compound, symmetry, method, unscreened Drude plasma energy [eV], minimum unscreened plasma energy over polarizations [eV], lowest plasmon frequency [eV], quasi-static Q_LSPR (−ε1/ε2) at 633 nm, solar-weighted absorptance of an optically thick sample [%], visible light transmission (VLT) through a 10 nm film [%]
tetragonal SmAu2Al2, "P4/nmm, #129", r2SCAN, 5.39, 4.50, 12.49, 0.45, 38, 38